{"formula": "orthorhombic Ag2SnSiTe4", "sg": "Ama2, #40", "xc": "optPBE-vdW", "remark": "doubtful: it includes the strain energy of another functional's geometry", "formation energy from the elements [eV per atom]": 0.0}
{"formula": "monoclinic Sr3CaSn4O12", "sg": "Pm, #6", "case": "at 600 K", "xc": "r²SCAN", "50% thermal conductivity accumulation frequency [cm-1]": 65, "90% thermal conductivity accumulation frequency [cm-1]": 372}
{"formula": "cubic cerium mononitride", "sg": "Fm-3m, #225", "xc": "PBE", "formation energy from the elements [eV per atom]": -1.5, "experiment": "formation enthalpy -78 kcal/mol (298 K)"}
{"formula": "CsU(PO4)2", "sg": "C2/m", "xc": "HSE06", "calculated Eg^dir [eV]": 4.07}
{"formula": "rhombohedral VSb3Se8", "sg": "R-3m, #166", "case": "sheet, 1 layer", "xc": "r2SCAN+D3(BJ)", "remark": "doubtful", "spin polarization P close to the Fermi level [%]": -1.31}
{"formula": "monoclinic Li4CrU3S8", "sg": "C2/m, #12", "xc": "r²SCAN", "chromium 3d occupation number per atom": 4.7, "centre of gravity of the occupied Cr 3d states with respect to the Fermi energy [eV]": -2.27, "uranium 6d occupation number per atom": 2.3, "uranium 5f occupation number per atom": 3.0, "centre of gravity of the occupied U 5f states with respect to the Fermi energy [eV]": -0.96, "sulfur 3p occupation number per atom": 4.7}
{"formula": "Li3YMn2Zr2N6", "sg": "Cm", "xc": "r²SCAN", "largest atom-resolved magnetic moment [Bohr magnetons]": 3.57, "saturation magnetization [T]": 0.00, "energy advantage of parallel spin alignment over the best alternative arrangement [meV per magnetic atom]": -297}
{"formula": "B19 VPt", "sg": "Pmma", "xc": "r²SCAN", "normalized volume derivative of the magnetic moment, (V/M)(dM/dV)": 2.22, "bulk modulus [GPa]": 221}
{"formula": "rhombohedral NiPdO3", "sg": "R-3, #148", "xc": "r2SCAN+U", "principal component of the electric field gradient at the nickel site [×10²¹ V/m²]": 0.196, "(Vxx − Vyy)/Vzz at the Ni site": 0.00, "modulus of the nickel nuclear quadrupole coupling e²Qq/h [MHz]": 0.768, "highest-frequency Ni NQR line [MHz]": 0.384, "principal component of the electric field gradient at the oxygen site [×10²¹ V/m²]": -11.2, "(Vxx − Vyy)/Vzz at the O site": 0.18}
{"formula": "triclinic C18H13N3", "sg": "P-1, #2", "xc": "r2SCAN+rVV10", "energy above the convex hull [meV/atom]": 213, "cohesive energy (E_coh) [eV per atom]": 5.35, "D_calc [g/cm³]": 1.39}
{"formula": "sanmartinite (zinc tungstate)", "case": "+1% biaxial strain in the (010) plane", "xc": "r²SCAN", "ΔE vs. the undeformed cell [meV/atom]": 1.774, "average in-plane normal stress (+ tensile, − compressive) [GPa]": 2.652}
{"formula": "B20 PtAl", "xc": "r²SCAN", "450 nm reflectance [%]": 50, "550 nm reflectance [%]": 48, "633 nm reflectance [%]": 50, "650 nm reflectance [%]": 51}
{"formula": "hexagonal YNbN2", "sg": "P63/mmc, #194", "case": "+3% biaxial strain in the (0001) plane", "xc": "PBEsol", "lowest Γ-point phonon frequency excluding acoustic modes (imaginary reported as negative) [cm-1]": 111.8}
{"formula": "rhombohedral CaAg8Te6", "sg": "R-3, #148", "xc": "r2SCAN+rVV10", "remark": "metallic, and in good metals electrons carry most of the heat", "K/G": 2.97, "longitudinal sound velocity [km s⁻¹]": 2.46, "transverse sound velocity [km s⁻¹]": 1.19, "average sound speed v_avg [km s⁻¹]": 1.33, "θD [K]": 135, "κph,min [W/(m K)]": 0.31}
{"formula": "monoclinic Pb4SeCl6", "sg": "Cm, #8", "xc": "r2SCAN+rVV10", "⟨V_Bader⟩(Pb) [Å³]": 24.0, "⟨V_Bader⟩(Se) [Å³]": 32.9, "⟨V_Bader⟩(Cl) [Å³]": 27.4}
{"formula": "tetragonal Ca2Cu3O4Br2", "sg": "I4/mmm, #139", "xc": "r²SCAN", "effective valence band density of states (300 K) [per cm³]": 7e+19, "spacing between the uppermost valence band and the next one of like spin [eV]": 0.76, "absolute energy difference between the majority- and minority-spin VBMs [eV]": 0.17}
{"formula": "orthorhombic MnAs3O9", "sg": "C2221, #20", "xc": "r2SCAN+U", "energy above the convex hull [meV/atom]": 121, "D_calc [g/cm³]": 4.35}
{"formula": "Si0.77Ca0.23OxNy glass (N/(N+O) = 0.18)", "xc": "r2SCAN+rVV10", "remark": "a learned potential made the glass", "harmonic vibrational heat capacity per unit mass at 100 K [kJ/(kg K)]": 0.260, "harmonic vibrational heat capacity per unit mass at 150 K [kJ/(kg K)]": 0.409, "harmonic vibrational heat capacity per unit mass at 200 K [kJ/(kg K)]": 0.533, "harmonic vibrational heat capacity per unit mass at 250 K [kJ/(kg K)]": 0.636, "harmonic vibrational heat capacity per unit mass at 300 K [kJ/(kg K)]": 0.721, "harmonic vibrational heat capacity per unit mass at 400 K [kJ/(kg K)]": 0.848}
{"formula": "rutile stannic oxide", "sg": "P42/mnm, #136", "case": "point defect Al_Sn", "xc": "HSE06", "E_ZPL (electron capture, initial charge 0) [eV]": 2.13, "Franck–Condon shift for electron capture at charge 0 [eV]": 1.33, "average phonon energy ⟨ħω⟩ for electron trapping at a defect of charge 0 [meV]": 54, "lower limit of the Huang-Rhys parameter for electron capture at q = 0": 24.5, "configuration-coordinate crossing-point barrier for electron capture by the 0 charge state [eV]": 0.12, "vertical emission energy for radiative electron capture by the 0 state [eV]": 0.79}
{"formula": "monoclinic Pd3Ni5Ge4", "sg": "Pm, #6", "case": "point defect Zn_Pd (site 1 of 3), 1 in 6", "xc": "HSE06", "average DOS within approximately ±0.4 eV of the Fermi level [states/eV per atom]": 0.307}
{"formula": "triclinic Na3Th(PO4)(P2O7)", "sg": "P-1, #2", "xc": "r²SCAN", "K0 [GPa]": 69}
{"formula": "GaAl2As3", "sg": "P3m1", "xc": "HSE06", "formation energy from the elements [eV per atom]": -0.6}
{"formula": "rhombohedral ordered SrTe0.5S0.5", "sg": "R-3m, #166", "xc": "r2SCAN+rVV10", "shear modulus G [GPa]": 28.5, "Young's modulus of elasticity [GPa]": 70.4, "Poisson ratio": 0.23, "D_calc [g/cm³]": 4.37, "bulk modulus [GPa]": 44.0, "universal anisotropy index A^U": 0.66}
{"formula": "CoPt4", "sg": "I4/mmm", "case": "spins alternating (101) planes", "xc": "r2SCAN-L", "remark": "doubtful: it includes the strain energy of another functional's geometry", "energy difference ΔE relative to the calculation started from ferromagnetic (FM) order [meV per Co atom]": 97.38}